When ZrCu₈In₃ (R3m) is calculated with DFT-r2SCAN, the Zr 4d electron count per atom (filled states) is 3.2, the band center ε_4d − E_F of occupied Zr states is -2.82 eV, the Cu 3d electron count per atom (filled states) is 9.7, the band center ε_3d − E_F of occupied Cu states is -3.41 eV, the In 5s electron count per atom (filled states) is 1.2 and the band center ε_5s − E_F of occupied In states is -6.26 eV.
We ran r²SCAN+U on CuCoP₂O₇ (P1) and found that its O 2p electron count per atom (filled states) is 5.1 and its occupied O 2p band center relative to the valence band maximum is -3.93 eV.
We ran DFT-r2SCAN on Pb₄ScSb₃O₁₃ (R3m) and found that its Pb 6s electron count per atom (filled states) is 1.8, its occupied Pb 6s band center relative to the valence band maximum is -5.43 eV, its Pb 6p electron count per atom (filled states) is 1.0, its occupied Pb 6p band center relative to the valence band maximum is -2.96 eV, its Sc 3d electron count per atom (filled states) is 1.1 and its occupied Sc 3d band center relative to the valence band maximum is -2.64 eV.
We ran r²SCAN+rVV10 on La₂MnSb₄ (P-4m2) and found that its La 5d electron count per atom (filled states) is 2.2, its La 4f electron count per atom (filled states) is 0.2, its band center ε_4f − E_F of occupied La states is -1.51 eV, its Mn 3d electron count per atom (filled states) is 5.4, its band center ε_3d − E_F of occupied Mn states is -3.68 eV and its Sb 5s electron count per atom (filled states) is 1.6.
When Ni₅S₄ (I-42m) is calculated with DFT-r2SCAN, the Ni 3d electron count per atom (filled states) is 8.7, the band center ε_3d − E_F of occupied Ni states is -2.21 eV, the S 3p electron count per atom (filled states) is 4.6 and the band center ε_3p − E_F of occupied S states is -5.15 eV.
When Ca2HfTiP4 (P2/m) is calculated with DFT-r2SCAN, the Hf 5d electron count per atom (filled states) is 2.8, the Ti 3d electron count per atom (filled states) is 2.7, the band center ε_3d − E_F of occupied Ti states is -2.56 eV, the P 3p electron count per atom (filled states) is 4.3 and the band center ε_3p − E_F of occupied P states is -2.56 eV.
When Cs₂U₂PuTe₆ (C2/m) is calculated with r²SCAN+rVV10, the Pu 5f electron count per atom (filled states) is 5.3, the occupied Pu 5f band center relative to the valence band maximum is -1.14 eV, the Te 5s electron count per atom (filled states) is 1.7, the occupied Te 5s band center relative to the valence band maximum is -10.76 eV, the Te 5p electron count per atom (filled states) is 4.5 and the occupied Te 5p band center relative to the valence band maximum is -2.28 eV.
We ran DFT-r2SCAN on La₂Mg₁₇Ru₄ (I-42m) and found that its La 5d electron count per atom (filled states) is 2.9, its band center ε_5d − E_F of occupied La states is -2.33 eV, its La 4f electron count per atom (filled states) is 0.4, its band center ε_4f − E_F of occupied La states is -1.35 eV, its Ru 4d electron count per atom (filled states) is 8.0 and its band center ε_4d − E_F of occupied Ru states is -1.92 eV.
We ran DFT-r2SCAN on Pb₄MgTi₂WO₁₂ (I4/mmm) and found that its W 5d electron count per atom (filled states) is 3.0, its occupied W 5d band center relative to the valence band maximum is -4.62 eV, its O 2p electron count per atom (filled states) is 5.0 and its occupied O 2p band center relative to the valence band maximum is -2.46 eV.
We ran DFT-r2SCAN on Zr₅N₆ (C2/m) and found that its Zr 4d electron count per atom (filled states) is 2.2, its band center ε_4d − E_F of occupied Zr states is -4.37 eV, its N 2p electron count per atom (filled states) is 4.1 and its band center ε_2p − E_F of occupied N states is -4.33 eV.
When C₁₂H₈Br₂N₄Ni (P-1) is calculated with r²SCAN+rVV10, the H 1s electron count per atom (filled states) is 0.7, the occupied H 1s band center relative to the valence band maximum is -6.67 eV, the Br 4p electron count per atom (filled states) is 5.6 and the occupied Br 4p band center relative to the valence band maximum is -1.88 eV.
When ordered TaTe₀.₅S₁.₅ (Imm2) is calculated with r²SCAN+rVV10, the Ta 5d electron count per atom (filled states) is 3.9, the Te 5s electron count per atom (filled states) is 1.8, the band center ε_5s − E_F of occupied Te states is -11.06 eV, the Te 5p electron count per atom (filled states) is 4.0, the band center ε_5p − E_F of occupied Te states is -2.76 eV and the S 3p electron count per atom (filled states) is 4.4.
We ran DFT-r2SCAN on La₂Pt₄SnSb₃ (P-4m2) and found that its Sn 5s electron count per atom (filled states) is 1.5, its band center ε_5s − E_F of occupied Sn states is -7.77 eV, its Sn 5p electron count per atom (filled states) is 2.7, its band center ε_5p − E_F of occupied Sn states is -3.72 eV, its Sb 5s electron count per atom (filled states) is 1.6 and its band center ε_5s − E_F of occupied Sb states is -10.34 eV.
We ran r²SCAN+rVV10 on NaLiGa2Cl8 (I-4m2) and found that its Ga 4s electron count per atom (filled states) is 0.8, its occupied Ga 4s band center relative to the valence band maximum is -7.63 eV, its Ga 4p electron count per atom (filled states) is 1.5, its Cl 3p electron count per atom (filled states) is 5.5 and its occupied Cl 3p band center relative to the valence band maximum is -1.21 eV.
We ran DFT-r2SCAN on CoNi₃ (I4/mmm) and found that its Co 3d electron count per atom (filled states) is 7.7, its band center ε_3d − E_F of occupied Co states is -2.91 eV, its Ni 3d electron count per atom (filled states) is 8.8 and its band center ε_3d − E_F of occupied Ni states is -2.50 eV.
We ran r²SCAN+rVV10 on C₁₁H₁₈Cl₃N₂NbO₂ (P-1) and found that its N 2p electron count per atom (filled states) is 3.1, its occupied N 2p band center relative to the valence band maximum is -5.05 eV, its H 1s electron count per atom (filled states) is 0.6, its occupied H 1s band center relative to the valence band maximum is -6.22 eV, its Nb 4d electron count per atom (filled states) is 3.2 and its occupied Nb 4d band center relative to the valence band maximum is -3.97 eV.